DFT results

With r²SCAN, we obtain for monoclinic Ag<sub>8</sub>Au<sub>4</sub>Ge [No. 6] a calculated band gap of 0.0 eV.
With r²SCAN+rVV10, we obtain for triclinic LiAg<sub>2</sub>PdBr<sub>6</sub> [No. 1] a d<sub>NN</sub>(Li–Br) of 2.47 Å, a d<sub>NN</sub>(Pd–Br) of 2.48 Å and a d<sub>NN</sub>(Ag–Br) of 2.60 Å.
Calculations on monoclinic ordered Ba<sub>0.25</sub>Sr<sub>0.25</sub>Ca<sub>0.5</sub>Se [No. 10] (temperature: 300 K) with r²SCAN+rVV10 yield a phonon frequency at which cumulative κ<sub>lat</sub> reaches 50% of the total of 52 1/cm and a phonon frequency at which cumulative κ<sub>lat</sub> reaches 90% of the total of 114 1/cm.
With MACE-MPA-0 (machine-learned potential), we obtain for cubic InTe [No. 225] ((111) biaxial strain, ε = +1.2%) a lowest zone-center optical phonon frequency (negative if imaginary) of 62.98 1/cm.
With r²SCAN+U shifted to the HSE06 gap, we obtain for Li4NiWO6 [C2] a direct-transition absorption onset at α = 1 × 10⁴ cm⁻¹ of 4.12 eV, a calculated energy difference ΔE (absorption onset minus band gap) of 0.15 eV, a direct-transition absorption onset at α = 10 × 10⁴ cm⁻¹ of 4.36 eV, an α<sub>direct</sub> at λ = 589 nm of 0.00 per μm and an ideal solar cell efficiency for a 0.5 μm thick absorber with direct absorption only of 0.0 %.
Calculations on tetragonal La<sub>2</sub>MnCuN [No. 123] with r²SCAN+SOC yield a magnetic anisotropy energy density of -0.49 MJ/m³ and a magnetocrystalline energy of -0.31 meV per magnetic atom.
With r²SCAN+rVV10, we obtain for monolayer GaSe on an Ag(100) electrode an energy per unit area to separate the interface into unrelaxed slabs of 0.507 J/m², an interface distance d of 2.78 Å, a work function Φ of the contact of 4.30 eV and an E<sub>vac</sub>(with sheet) − E<sub>vac</sub>(without sheet) of -0.388 eV.
With r²SCAN+rVV10, we obtain for monoclinic C<sub>18</sub>H<sub>38</sub>N<sub>4</sub>O<sub>7</sub> [No. 5] a number of electrons in occupied 2p states per N atom of 3.9 and a centroid of the occupied N 2p PDOS (E<sub>VBM</sub> = 0) of -6.07 eV.
With r²SCAN, we obtain for tetragonal ordered ScIn<sub>0.75</sub>Ga<sub>0.25</sub> [No. 123] a logarithmic volume derivative of the magnetic moment of 0.65 and a bulk modulus B of 74.0 GPa.
Calculations on monoclinic KCrZrS<sub>4</sub> [No. 6] with r²SCAN yield a bulk modulus B of 37 GPa.
With r²SCAN, we obtain for rhombohedral LiSc<sub>3</sub>Pa<sub>3</sub>S<sub>8</sub> [No. 166] a total magnetic moment per atom of 0.2 μ_B/atom.
Calculations on NaBeSb [P63/mmc] (at 600 K) with r²SCAN yield a phonon frequency at which cumulative κ<sub>lat</sub> reaches 50% of the total of 79 1/cm and a phonon frequency at which cumulative κ<sub>lat</sub> reaches 90% of the total of 146 1/cm.
With MACE-MPA-0 (machine-learned potential), we obtain for tetragonal AgHg<sub>2</sub>BSe<sub>4</sub> [No. 82] ((001) biaxial strain, ε = -0.8%) an atomic volume of 25 Å³ per atom.
With r²SCAN, we obtain for monoclinic ordered Ga<sub>0.5</sub>In<sub>0.5</sub>F<sub>2</sub> [No. 15] a lowest zone-center optical phonon frequency (negative if imaginary) of 14.52 1/cm.
With r²SCAN+rVV10 with HSE06 band edges, we obtain for a Ba<sub>3</sub>MgNb<sub>2</sub>O<sub>9</sub>(0001)/MgAl<sub>2</sub>C<sub>2</sub>(0001) junction a hole barrier from Ba<sub>3</sub>MgNb<sub>2</sub>O<sub>9</sub> into MgAl<sub>2</sub>C<sub>2</sub> of -3.63 eV and an electron barrier from MgAl<sub>2</sub>C<sub>2</sub> into Ba<sub>3</sub>MgNb<sub>2</sub>O<sub>9</sub> of -1.90 eV.
With r²SCAN, we obtain for a (001)-oriented surface of tetragonal Al<sub>2</sub>CS [No. 122] (terminated by a half layer of Al, with CS beneath, from the bulk band edges) an E<sub>vac</sub> − E<sub>VBM</sub> of 5.5 eV.